Computed values

When MnAl<sub>2</sub>Si [P6<sub>3</sub>/mmc, no. 194] is calculated with r²SCAN, the principal EFG component V<sub>zz</sub> at the Mn site is -1.00 ×10²¹ V/m², the asymmetry parameter of the electric field gradient at Mn is 0.87, the magnitude of e²qQ/h at the Mn site is 7.94 MHz, the position of the highest-frequency peak in the manganese NQR spectrum is 2.15 MHz, the principal EFG component V<sub>zz</sub> at the Al site is -0.69 ×10²¹ V/m² and the asymmetry parameter of the electric field gradient at Al is 0.01.

We ran r²SCAN+rVV10 on Nb<sub>2</sub>O<sub>5</sub> [P2<sub>1</sub>/m, no. 11] (600 K) and found that its median mean free path of heat-carrying phonons is 5.5 nm, its median velocity of the phonons responsible for heat conduction is 3.1 km s⁻¹ and its median τ of heat-carrying phonons is 1.9 ps.

When a sulfur vacancy in ordered BaSe<sub>0.5</sub>S<sub>0.5</sub> [R-3m, no. 166] (at the chemical potential limit most favorable to the defect) is calculated with r²SCAN+rVV10 with HSE06 band edges (remark: further charges may be stable), the energy of formation for net charge +2 with the electron chemical potential at the VBM is -3.83 eV, the energy of formation for net charge +1 with the electron chemical potential at the VBM is -2.29 eV and the energy of formation for net charge 0 with the electron chemical potential at the VBM is 0.52 eV.

When Tl<sub>2</sub>Au<sub>2</sub>PuSe<sub>4</sub> [C2/m, no. 12] is calculated with r²SCAN+rVV10, the total magnetic moment per atom is 0.00 μB per atom.

When Re on Mo's site in WMoS4 [Cmm2] is calculated with r²SCAN+rVV10 with HSE06 band edges, the number of unpaired electrons per defect of charge +1 is 0.00 and the number of unpaired electrons per defect of charge 0 is 1.

When YPd<sub>2</sub>ZnGa<sub>2</sub> [P-3m1, no. 164] is calculated with r²SCAN, the principal EFG component V<sub>zz</sub> at the Y site is -0.43 ×10²¹ V/m², the asymmetry parameter of the electric field gradient at Y is 0.00, the principal EFG component V<sub>zz</sub> at the Zn site is 4.15 ×10²¹ V/m², the asymmetry parameter of the electric field gradient at Zn is 0.00, the magnitude of e²qQ/h at the Zn site is 12.2 MHz and the position of the highest-frequency peak in the zinc NQR spectrum is 3.67 MHz.

When the (10-12) surface plane of La<sub>5</sub>Sb<sub>3</sub> [P6<sub>3</sub>/mcm, no. 193] is calculated with r²SCAN+rVV10, the surface energy σ is 0.92 J/m^2.

We ran MACE-MPA-0+D3(BJ) (machine-learned potential) on Mg<sub>3</sub>Cd<sub>2</sub>ZnS<sub>6</sub> [P3m1, no. 156] and found that its Voigt–Reuss–Hill shear modulus is 17.32 GPa, its Young's modulus (Voigt–Reuss–Hill average) is 47.44 GPa, its C11 is 84.21 GPa, its C12 is 51.22 GPa, its C13 is 43.75 GPa and its C33 is 98.86 GPa.

When double perovskite Ba<sub>2</sub>HoRuO<sub>6</sub> is calculated with r²SCAN, the mean Ru spin moment together with the spin it induces in its surroundings is 2.89 Bohr magnetons.

When BaMnAsO6 [P312] is calculated with r²SCAN+U, the calculated energy gap for the semiconducting spin direction is 3.39 eV.

We ran r²SCAN+U on K<sub>2</sub>CuFeCl<sub>6</sub> [Fm-3m, no. 225] and found that its molecular-field ordering temperature is 124 K, its paramagnetic Curie temperature θ<sub>p</sub> is -373 K, its magnon bandwidth is 26 meV and its maximum spin wave speed c<sub>max</sub> is 19 km s⁻¹.

We ran GW (G0W0@r²SCAN) on ordered In<sub>0.4</sub>Al<sub>0.6</sub>N [C2/m, no. 12] (+2% biaxial strain in (001), no Poisson relaxation) and found that its calculated minimum direct band gap is 3.079 eV.

When In<sub>3</sub>AlGa<sub>2</sub>P<sub>6</sub> [C2/m, no. 12] is calculated with PET-OMAD-S (machine-learned potential) (remark: doubtful: the cell and its end members may not have kept one structure), the E<sub>mix</sub> (ref. InAlP<sub>2</sub> and InGaP<sub>2</sub>, both R-3m) is 0.383 meV per atom.

We ran r²SCAN on K2NiF4-type Cs<sub>2</sub>AgF<sub>4</sub> [I4/mmm, no. 139] and found that its on-site magnetic moment m_Ag is 0.56 Bohr magnetons.

When Ta<sub>4</sub>SiC<sub>2</sub>P [P-6m2, no. 187] is calculated with r²SCAN, the bare plasma frequency ω<sub>pl</sub> is 4.25 eV, the rms Fermi velocity ⟨v_F²⟩^(1/2) is 6.07 ×10⁵ m/s, the product of resistivity and mean free path is 17.8 ×10⁻¹⁶ Ω m², the smallest intraband plasma frequency is 4.18 eV, the maximum plasma frequency is 4.37 eV and the ρ × λ (best axis) is 16.5 ×10⁻¹⁶ Ω m².

We ran r²SCAN+rVV10 on Fm-3m TiN(100) on Fm-3m Cs2PbCl6(100) and found that its shortest nearest-neighbour distance across the interface is 2.33 Å and its interfacial dipole energy is -2.13 eV.

When Ag<sub>6</sub>SiO<sub>4</sub>(SeO<sub>4</sub>) [I4<sub>1</sub>/amd, no. 141] is calculated with r²SCAN with spin–orbit coupling (remark: The undoped crystal's own electrons and holes change the coefficient by 10 μV/K or more up to 10²⁰ per cm³ at 300 K, up to 10²⁰ at 600 K and up to 10²¹ at 900 K, and the second set's often at heavier doping and lower temperature too. Those values, of which some even have their sign reversed, hang on the gap, and on giving electrons and holes the same relaxation time. r2SCAN can close a real gap. HSE06 gives these bands a gap of 0.81 eV), the 300 K intrinsic carrier concentration is 1.6e+19 cm⁻³, the 600 K intrinsic carrier concentration is 4.8e+19 cm⁻³ and the 900 K intrinsic carrier concentration is 1e+20 cm⁻³.

When Rb<sub>2</sub>LuCuCl<sub>6</sub> [Fm-3m, no. 225] is calculated with r²SCAN+rVV10, the distance to the convex hull is 24 meV per atom, the cohesive energy is 3.95 eV atom⁻¹ and the ρ is 3.99 g/cm^3.

When HfNb3O6 [R-3] (at 300 K) is calculated with r²SCAN, the lattice thermal conductivity is 13 W/(m·K), the isotopically pure lattice thermal conductivity is 13 W/(m·K), the lattice thermal conductivity at a grain size of 100 nm is 5.6 W/(m·K), the thermal diffusivity α (lattice only) is 5.9 mm²/s, the C<sub>V</sub> is 2.29 MJ/(m³ K) and the anharmonic linewidth/frequency (heat-capacity-weighted, %) is 0.90.

We ran r²SCAN on La<sub>3</sub>NiAl<sub>5</sub> [P-62m, no. 189] and found that its volume-normalized absorption cross section of a small nanosphere in water (400–700 nm) is 13 μm²/μm³ and its volume-normalized absorption cross section of a small nanosphere in water (700–1350 nm) is 4.2 μm²/μm³.

When Zn<sub>3</sub>CoN [P4/mmm, no. 123] (uniaxially strained by -2% along [001]) is calculated with GGA-PBEsol, the lowest zone-center optical phonon frequency (negative if imaginary) is -177.9 cm^-1.

When amorphous Sb17Ge16Se67 is calculated with a learned potential, the mass density is 4.525 g/cm^3 and the total atom concentration is 31.971 atoms/nm³.

When YZr5N6 [C2/m] is calculated with r²SCAN, the total magnetic moment per atom is 0.00 μB per atom.

When ScAuAl [P-62m] is calculated with r²SCAN, the mean atomic volume is 18.4 Å³/atom.